formula; symmetry; functional; result
ferruccite (NaBF₄); -; MACE-MPA-0 (machine-learned potential); conventional cell volume (24 atoms) 306.3 Å³
tetragonal SbGaO₂S; #99; HSE06; "conventional cell volume 77.09 Å³; number of atoms in the cell 5"
orthorhombic BaPb₃Se₄ (barium lead selenide); #65; HSE06; conventional cell volume (Z = 2) 498.2 Å³
GdCu2; Imma; r2SCAN; "conventional cell volume 215.0 Å³; number of atoms in the cell 12"
rhombohedral NaGd₂CF₃; #160; PBE; "conventional cell volume (hexagonal axes) 332.2 Å³; number of atoms in the cell 21"
hexagonal Mg₃NiSb (magnesium nickel antimonide); #176; r²SCAN+rVV10; "conventional cell volume 209.0 Å³; number of formula units Z 2"
triclinic Ga₄Se₇S; #1; HSE06; "conventional cell volume 321.8 Å³; number of formula units Z 1"
orthorhombic GaAl₂N₃ (gallium aluminum nitride); #44; optB88-vdW; conventional cell volume (Z = 2) 132.2 Å³
Na2TeBr4I2; C2/m; PET-OMAD-S+D3(BJ) (machine-learned potential); conventional cell volume (18 atoms) 549.3 Å³
hexagonal CrNiGe (chromium nickel germanide); #189; r2SCAN; conventional cell volume (Z = 3) 120.1 Å³
orthorhombic Eu₂Pt₂NiC₆ (europium platinum nickel carbide); #65; PBE+U; "conventional cell volume (Z = 2) 265.8 Å³; volume per atom 12.08 Å³"
Au6InBi5; R32; PET-OMat-S (machine-learned potential); "conventional cell volume (hexagonal axes) 930.9 Å³; number of atoms in the cell 36"